We ran r2SCAN+rVV10 on orthorhombic HgCdTeS (Pna21) and found that its unit cell volume is 474.2 Å³, its number of atoms in the cell is 16 and its volume per atom is 29.64 Å³.
When wurtzite CdSe (P63mc) is calculated with bond-order (force field), the unit cell volume (4 atoms) is 110.5 Å³.
When rhombohedral Mn4TaS8 (R3m) is calculated with r²SCAN, the unit-cell volume (hexagonal axes) is 772.2 Å³ and the number of formula units Z is 3.
We ran EAM (force field) on tetragonal Ti3Fe2Ag (P4/mmm) and found that its volume of the unit cell is 92.54 Å³ and its number of formula units Z is 1.
We ran SevenNet-0 (machine-learned potential) on rhombohedral V3IrGaTe8 (R3m) and found that its unit-cell volume (hexagonal axes) is 963.5 Å³ and its number of formula units Z is 3.
We ran GGA-PBEsol on orthorhombic V3Mn4Ga (Pmmm) and found that its unit cell volume (Z = 1) is 92.91 Å³.
When YAlO3 (Pmc21) is calculated with r²SCAN, the cell volume (10 atoms) is 109.4 Å³.
We ran GGA-PBEsol on rhombohedral BaSrI3Cl (R3m) and found that its volume of the unit cell (hexagonal axes) is 724.7 Å³ and its number of formula units Z is 3.
We ran MACE-MPA-0 (machine-learned potential) on Ti8MnWCo2 (C2/m) and found that its unit cell volume is 354.8 Å³ and its number of formula units Z is 2.
We ran r2SCAN+rVV10 on monoclinic Cs20Na2Cu8TiNb8MoTe40 (C2) and found that its volume of the unit cell is 6262 Å³ and its number of formula units Z is 2.
When Ruddlesden-Popper Ba4Zr3S10 (I4/mmm) is calculated with r²SCAN, the volume of the conventional unit cell is 901.5 Å³ and the number of atoms in the cell is 34.
When KYTe2 (P-3m1) is calculated with AM05, the volume of the unit cell is 141.4 Å³ and the number of formula units Z is 1.
When Li3MoS3F3 (R3) is calculated with GGA-PBEsol, the unit cell volume (hexagonal axes) is 446.7 Å³ and the number of atoms in the cell is 30.
We ran r2SCAN+U on rhombohedral Ni3SiO6 (R3) and found that its unit-cell volume (hexagonal axes, Z = 3) is 267.6 Å³.
We ran Tersoff (force field) on 15R-SiC and found that its cell volume V (hexagonal axes) is 302.6 Å³, its number of atoms in the cell is 30 and its volume per atom is 10.09 Å³.
When CoPtGe2Si2 (R-3m) is calculated with MS-PBEl, the volume of the conventional unit cell (hexagonal axes, Z = 3) is 273.2 Å³.
When trigonal PbAl2ZrO6 (P-3m1) is calculated with GGA-PBE, the volume of the conventional unit cell is 125.3 Å³ and the number of formula units Z is 1.
When AgAl (C2/m) is calculated with r²SCAN, the cell volume V is 263.5 Å³ and the number of formula units Z is 8.
When Co3Ga (I4/mmm) is calculated with r²SCAN, the cell volume V (8 atoms) is 92.53 Å³.
We ran r²SCAN on Sr3Pd2P3 (Cmcm) and found that its unit cell volume is 727.7 Å³ and its number of formula units Z is 4.
When Ru2Si (Pnma) is calculated with r²SCAN, the cell volume (12 atoms) is 155.8 Å³ and the volume per atom is 12.98 Å³.
We ran r2SCAN+U on triclinic K4MnO4 (P-1) and found that its unit cell volume is 327.1 Å³ and its number of formula units Z is 2.
When trigonal Cd2STe (P3m1) is calculated with GGA-PBE, the cell volume is 122.6 Å³ and the number of formula units Z is 1.
We ran r²SCAN on orthorhombic LiH2OCl (Cmcm) and found that its unit cell volume is 442.5 Å³ and its number of formula units Z is 8.
When rhombohedral MgSn2As2 (R-3m) is calculated with r²SCAN, the unit-cell volume (hexagonal axes) is 362.0 Å³, the number of formula units Z is 3 and the volume per atom is 24.13 Å³.
When HfWCN (P3m1) is calculated with MACE-MPA-0 (machine-learned potential), the cell volume V is 92.52 Å³ and the number of formula units Z is 2.
We ran r²SCAN on BaCuCrTe3 (P21/m) and found that its unit-cell volume (Z = 2) is 346.3 Å³ and its volume per atom is 28.86 Å³.
When triclinic In3GaTe3S (P1) is calculated with PET-MAD-S 1.6 (machine-learned potential), the conventional cell volume is 218.4 Å³, the number of formula units Z is 1 and the volume per atom is 27.30 Å³.
We ran r²SCAN on tetragonal ThCr4Al8 (I4/mmm) and found that its volume of the conventional unit cell is 429.0 Å³ and its number of formula units Z is 2.
When orthorhombic Sr5SSe4 (Immm) is calculated with r²SCAN, the volume of the conventional unit cell is 605.6 Å³, the number of formula units Z is 2 and the volume per atom is 30.28 Å³.
When Ca4Nb2O9 (P-3c1) is calculated with HSE, the cell volume V is 402.9 Å³, the number of atoms in the cell is 30 and the volume per atom is 13.43 Å³.
We ran r²SCAN on triclinic Mg21Ta10N30 (P-1) and found that its volume of the conventional unit cell is 644.2 Å³ and its number of formula units Z is 1.